## Al4Au3MgBa2 (space group P-4m2, no. 115)
DFT-r2SCAN results
interband ε_2 at 0.5 eV: 74
interband ε_2 at 0.75 eV: 38
interband ε_2 at 1 eV: 23
interband ε_2 at 1.25 eV: 20
interband ε_2 at 1.5 eV: 22
interband ε_2 at 2 eV: 14

## Pd13Mg4La6 (space group Im-3m, no. 229)
DFT-r2SCAN results
interband ε_2 at 0.5 eV: 61
interband ε_2 at 0.75 eV: 39
interband ε_2 at 1 eV: 26
interband ε_2 at 1.25 eV: 29
interband ε_2 at 1.5 eV: 23
interband ε_2 at 2 eV: 19

## Ga8PdSc2 (space group P4/mmm, no. 123)
DFT-r2SCAN results
interband ε_2 at 0.5 eV: 47
interband ε_2 at 0.75 eV: 40
interband ε_2 at 1 eV: 40
interband ε_2 at 1.25 eV: 37
interband ε_2 at 1.5 eV: 32
interband ε_2 at 2 eV: 32

## thorium digermanide (space group Cmmm, no. 65)
DFT-r2SCAN results
interband ε_2 at 0.5 eV: 82
interband ε_2 at 0.75 eV: 62
interband ε_2 at 1 eV: 35
interband ε_2 at 1.25 eV: 26
interband ε_2 at 1.5 eV: 21
interband ε_2 at 2 eV: 17

## RbN2H6Se (space group C2/c, no. 15)
r²SCAN+rVV10 results
interband ε_2 at 3 eV: 0.95
interband ε_2 at 5 eV: 0.95

## AuPt3Ba2Ge4 (space group P-4m2, no. 115)
DFT-r2SCAN results
interband ε_2 at 0.5 eV: 49
interband ε_2 at 0.75 eV: 37
interband ε_2 at 1 eV: 33
interband ε_2 at 1.25 eV: 25
interband ε_2 at 1.5 eV: 19
interband ε_2 at 2 eV: 15

## CaAg2Ga4 (space group C2/m)
DFT-r2SCAN results
interband ε_2 at 0.5 eV: 71
interband ε_2 at 0.75 eV: 50
interband ε_2 at 1 eV: 44
interband ε_2 at 1.25 eV: 41
interband ε_2 at 1.5 eV: 36
interband ε_2 at 2 eV: 25

## Al3Ga5Sr2 (space group Ibam, no. 72)
DFT-r2SCAN results
interband ε_2 at 3 eV: 23
interband ε_2 at 5 eV: 4.6

## GaCaBa (space group C2/m, no. 12)
DFT-r2SCAN results
interband ε_2 at 0.5 eV: 49
interband ε_2 at 0.75 eV: 31
interband ε_2 at 1 eV: 27
interband ε_2 at 1.25 eV: 21
interband ε_2 at 1.5 eV: 16
interband ε_2 at 2 eV: 10

## InTi2ScC (space group P4/mmm, no. 123)
DFT-r2SCAN results
interband ε_2 at 0.5 eV: 17
interband ε_2 at 0.75 eV: 14
interband ε_2 at 1 eV: 14
interband ε_2 at 1.25 eV: 13
interband ε_2 at 1.5 eV: 14
interband ε_2 at 2 eV: 19

## InPd6NaO8 (space group Pm-3, no. 200)
DFT-r2SCAN results
interband ε_2 at 3 eV: 9.6
interband ε_2 at 5 eV: 4.8

## Au5Pd6Y (space group Cmmm, no. 65)
DFT-r2SCAN results
interband ε_2 at 0.5 eV: 80
interband ε_2 at 0.75 eV: 35
interband ε_2 at 1 eV: 26
interband ε_2 at 1.25 eV: 25
interband ε_2 at 1.5 eV: 23
interband ε_2 at 2 eV: 20

## ZnNiCa (space group Imma, no. 74)
DFT-r2SCAN results
interband ε_2 at 0.5 eV: 64
interband ε_2 at 0.75 eV: 46
interband ε_2 at 1 eV: 31
interband ε_2 at 1.25 eV: 22
interband ε_2 at 1.5 eV: 16
interband ε_2 at 2 eV: 14

## Ca2NiGa7 (space group P-4m2)
DFT-r2SCAN results
interband ε_2 at 3 eV: 17
interband ε_2 at 5 eV: 7.0

## Nb2Te (space group P4/nmm, no. 129)
r²SCAN+rVV10 results
interband ε_2 at 0.5 eV: 50
interband ε_2 at 0.75 eV: 44
interband ε_2 at 1 eV: 37
interband ε_2 at 1.25 eV: 30
interband ε_2 at 1.5 eV: 26
interband ε_2 at 2 eV: 24

## Sn3Au7Y3 (space group P63/m, no. 176)
DFT-r2SCAN results
interband ε_2 at 0.5 eV: 88
interband ε_2 at 0.75 eV: 46
interband ε_2 at 1 eV: 27
interband ε_2 at 1.25 eV: 25
interband ε_2 at 1.5 eV: 29
interband ε_2 at 2 eV: 18